Calculated properties

Q: What does DFT-r2SCAN give for Lu4Zn5Ge6 (space group Cmc21)?
A: The DOS at the Fermi level is 0.070 per eV per atom.

Q: What does DFT-r2SCAN give for Ca$_{2}$Rh$_{5}$Ga$_{4}$ (space group Fmmm)?
A: The bulk modulus is 113 GPa.